La2Ga3Ge in Pmm2, no. 25 by r2SCAN → N(EF) 0.38 per eV per atom
K2RuBr6 in C2/m, no. 12 by r2SCAN+rVV10 → potassium 3p occupation number per atom 6.0, VBM-referenced center of mass of the occupied K 3p partial DOS -12.85 eV, ruthenium 4d occupation number per atom 6.5, VBM-referenced center of mass of the occupied Ru 4d partial DOS -3.15 eV, bromine 4p occupation number per atom 5.4, VBM-referenced center of mass of the occupied Br 4p partial DOS -2.29 eV
LiFeO2 (lithium iron(III) oxide) in P6_3mc, no. 186 by HSE06 → calculated min. direct gap 2.67 eV, crystal density 4.30 g/cm3, formation energy ΔEcp relative to the most competing phases 54 meV/atom; vs measured: LiFeO2 (cubic, Fm-3m): density 4.368 g/cm³ (single crystal)
Sn(SeO3)2 (tin(IV) selenite) in P2_1/c, no. 14, (001) surface plane, top layer SeO, then O and O, from the bulk band edges by HSE06 → surface ionisation energy 8.05 eV
MgZn7Se8 in F-43m, Li on Mg's site by DD-RSH-CAM (remark: further charges may be stable) → ε(-/+) − Ev 0.38 eV, Ec − ε(-/+) 2.78 eV
Ba2Zn3Ga4Al in P-4m2, no. 115 by r2SCAN → C11 103 GPa, C12 17.4 GPa, C13 40.9 GPa, C33 82.7 GPa, C44 48.4 GPa, C66 32.5 GPa
Ti4SnN2O(11-20) slab in P-6m2, no. 187, thickness t = 7.6 Å by LDA → electronic density of states near the Fermi level (within about 0.2 eV) 0.644 states/eV per atom
MgHgCdS3 in P3m1 by r2SCAN → E_f -0.87 eV/atom